r2SCAN + spin-orbit coupling run on tetragonal Ba4Zr3S10 (space group I4/mmm) (remark: The undoped crystal's own electrons and holes change the coefficient by 10 μV/K or more up to 10¹⁸ per cm³ at 600 K and up to 10¹⁹ at 900 K, and the second set's often at heavier doping and lower temperature too. Those values, of which some even have their sign reversed, hang on the gap, and on giving electrons and holes the same relaxation time. r2SCAN usually makes a gap too narrow. HSE06 gives these bands a gap of 1.18 eV) finished: thermoelectric power of the undoped crystal at 600 K = -489 μV K⁻¹, thermoelectric power of the undoped crystal at 900 K = -330 μV K⁻¹
r2SCAN + spin-orbit coupling run on ScIr3Si7 (space group R-3c) (remark: The undoped crystal's own electrons and holes change the coefficient by 10 μV/K or more up to 10²⁰ per cm³ at 300 K, up to 10²⁰ at 600 K and up to 10²⁰ at 900 K, and the second set's often at heavier doping and lower temperature too. Those values, of which some even have their sign reversed, hang on the overlap, and on giving electrons and holes the same relaxation time. HSE06 gives these bands no gap) finished: thermoelectric power of the undoped crystal at 300 K = -41 μV K⁻¹, thermoelectric power of the undoped crystal at 600 K = -40 μV K⁻¹, thermoelectric power of the undoped crystal at 900 K = -19 μV K⁻¹
r2SCAN + spin-orbit coupling run on Ca3Ge2P4 (space group P21/c) (remark: The undoped crystal's own electrons and holes change the coefficient by 10 μV/K or more up to 10¹⁸ per cm³ at 900 K, and the second set's often at heavier doping and lower temperature too. Those values hang on the gap, and on giving electrons and holes the same relaxation time. r2SCAN usually makes a gap too narrow. HSE06 gives these bands a gap of 1.37 eV) finished: intrinsic thermopower along the most conductive direction at 600 K = -353 μV K⁻¹, intrinsic thermopower along the most conductive direction at 900 K = -345 μV K⁻¹, S (undoped, second-best conducting axis, 600 K) = -265 μV K⁻¹, S (undoped, second-best conducting axis, 900 K) = -156 μV K⁻¹, zero-doping Seebeck coefficient at 600 K in the third most conductive principal direction = 442 μV K⁻¹, zero-doping Seebeck coefficient at 900 K in the third most conductive principal direction = 211 μV K⁻¹
HSE06 + spin-orbit coupling run on HgCdTe2 (space group Pmn21) finished: thermopower S (undoped, a direction, 300 K) = -564 μV K⁻¹, thermopower S (undoped, a direction, 600 K) = -308 μV K⁻¹, thermopower S (undoped, a direction, 900 K) = -209 μV K⁻¹, Seebeck coefficient Sb of the undoped material at 300 K = -605 μV K⁻¹, Seebeck coefficient Sb of the undoped material at 600 K = -314 μV K⁻¹, Seebeck coefficient Sb of the undoped material at 900 K = -212 μV K⁻¹